Formula; Symmetry; Functional; log-log slope of magnetic moment versus volume; Bulk modulus B [GPa]
Mn2Pd3In; Cmmm; r2SCAN meta-GGA; 0.36; 136
V3GeCN; P-3m1; r2SCAN meta-GGA; 2.40; 198
CaMnRhGe2; I-4m2; r2SCAN meta-GGA; 0.61; 94.9
Sr2RhHfO6; Fm-3m; r2SCAN meta-GGA; 0.12; 181
GdNiC2; Amm2; r2SCAN meta-GGA; 0.05; 153
Y6FeAs2; Pmc21; r2SCAN meta-GGA; 0.92; 63.2
MnPd6Au; P4/mmm; r2SCAN meta-GGA; 0.36; 168
PbOsO3; Fd-3m; r2SCAN meta-GGA; 1.59; 166